Computed values

Compound	Space group	Functional	Result
LaYRu2Ge2Si4	Amm2, no. 38	GGA-PBEsol	unit cell volume 355.6 Å³; number of atoms in the cell 20
pilsenite (Bi4Te3)	-	r2SCAN+rVV10	unit cell volume (hexagonal axes, Z = 3) 729.8 Å³; volume per atom 34.75 Å³
LaCuSb	P63/mmc	GGA-PBEsol	unit cell volume 143.0 Å³; number of formula units Z 2; volume per atom 23.84 Å³
Si5C3SnGe	Cm, no. 8	r²SCAN	unit cell volume 282.7 Å³; number of formula units Z 2